Computed values

compound & space group & theory & result \\
\hline
orthorhombic Sn$_2$GeSi$_5$ & Cmm2 & MACE-MPA-0 (machine-learned potential) & unit cell volume (16 atoms) 387.0 Å³ \\
tetragonal HfNiGe$_5$ (hafnium nickel germanide) & P4/mmm & GGA-PBEsol & unit cell volume 118.9 Å³; number of atoms in the cell 7 \\
tetragonal SrTiO3 & I4/mcm & GGA-PBE & unit cell volume 244.5 Å³; number of atoms in the cell 20 \\
rhombohedral intermetallic Pt$_2$Sn$_3$ & R-3c & GGA-PBEsol & unit cell volume (hexagonal axes, Z = 6) 677.3 Å³ \\
cubic intermetallic MgNbFeAl & F-43m & N12 & unit cell volume (16 atoms) 228.6 Å³; volume per atom 14.29 Å³ \\
TiPd3Si3 & P21/m & r2SCAN meta-GGA & unit cell volume 422.8 Å³; number of formula units Z 4 \\
BaAg2GaGe & I4mm & GGA-PBEsol & unit cell volume (Z = 2) 222.9 Å³; volume per atom 22.29 Å³ \\
hexagonal HgS (mercury sulfide) & P6$_3$mc & DFT-LDA & unit cell volume 198.3 Å³; number of atoms in the cell 8 \\
tetragonal intermetallic CoPtCu$_2$ & P4mm & EAM (force field) & unit cell volume 48.54 Å³; number of formula units Z 1; volume per atom 12.14 Å³ \\
tetragonal Y$_4$HfN$_5$ (yttrium hafnium nitride) & I4/m & r2SCAN meta-GGA & unit cell volume 277.2 Å³; number of atoms in the cell 20 \\
orthorhombic CaSiO$_3$ & Cmcm & WC & unit cell volume (Z = 4) 188.1 Å³ \\
tetragonal Zr$_3$Te$_2$ (zirconium telluride) & I4/mmm & optB86b-vdW & unit cell volume (Z = 2) 250.5 Å³ \\
rhombohedral Sr$_4$RhO$_6$ (strontium rhodium oxide) & R-3c & r2SCAN meta-GGA & unit cell volume (hexagonal axes) 970.9 Å³; number of formula units Z 6 \\
tetragonal CdSn$_4$Te$_5$ (cadmium tin telluride) & I4/m & r2SCAN meta-GGA & unit cell volume 628.2 Å³; number of atoms in the cell 20 \\
tetragonal InAlP$_2$ (indium aluminum phosphide) & I-42d & MS-PBEl & unit cell volume 372.1 Å³; number of atoms in the cell 16 \\
ScHfAs & P4/nmm & r2SCAN meta-GGA & unit cell volume (Z = 2) 119.2 Å³ \\
cubic intermetallic Pd$_2$ZrGa & Fm-3m & revTPSS & unit cell volume (16 atoms) 259.4 Å³ \\
tetragonal K$_2$La$_2$Hf$_3$O$_{10}$ (potassium lanthanum hafnium oxide) & I4/mmm & GGA-PBE & unit cell volume 518.7 Å³; number of formula units Z 2 \\
trigonal NaVF$_6$ (sodium vanadium fluoride) & P312 & r2SCAN meta-GGA & unit cell volume 109.8 Å³; number of atoms in the cell 8 \\
orthorhombic KBi$_2$Cl$_8$ (potassium bismuth chloride) & Cmmm & r2SCAN+rVV10 & unit cell volume (Z = 2) 605.9 Å³ \\
TiMoPd & P4/nmm & GGA-PBEsol & unit cell volume (Z = 2) 90.68 Å³ \\
hexagonal intermetallic BaAuCu & P-6m2 & BLYP & unit cell volume 84.67 Å³; number of formula units Z 1 \\
ringwoodite (Mg$_2$SiO$_4$) & - & rigid-ion Morse (force field) & unit cell volume 542.0 Å³; number of formula units Z 8 \\
orthorhombic Y$_2$CoAuC (yttrium cobalt gold carbide) & Cmmm & r2SCAN meta-GGA & unit cell volume (10 atoms) 180.4 Å³; volume per atom 18.04 Å³ \\
hexagonal SiI$_2$ & P6$_3$/m & r2SCAN+rVV10 & unit cell volume (Z = 6) 935.5 Å³; volume per atom 51.97 Å³ \\
ZnGeO3 & R3m & PBE+D3(BJ) & unit cell volume (hexagonal axes) 178.1 Å³; number of atoms in the cell 15 \\
monoclinic Sr$_2$CaPbSe$_4$ (strontium calcium lead selenide) & P2/m & MACE-MPA-0 (machine-learned potential) & unit cell volume (8 atoms) 239.1 Å³ \\
trigonal intermetallic CoNi & P-3m1 & EAM (force field) & unit cell volume 42.42 Å³; number of formula units Z 2; volume per atom 10.60 Å³ \\
Eu3Pd3ZnAs4 & Pmmm & r2SCAN meta-GGA & unit cell volume 228.5 Å³; number of atoms in the cell 11 \\
SnSiO4 & Cmmm & RPBE & unit cell volume (12 atoms) 127.0 Å³; volume per atom 10.58 Å³ \\
1:2 ordered perovskite Ba$_3$MgTa$_2$O$_9$ & - & r2SCAN0 & unit cell volume (15 atoms) 202.7 Å³ \\
trigonal Sn$_2$PtSe$_6$ (tin platinum selenide) & P-31m & rev-vdW-DF2 & unit cell volume (Z = 1) 229.8 Å³; volume per atom 25.53 Å³ \\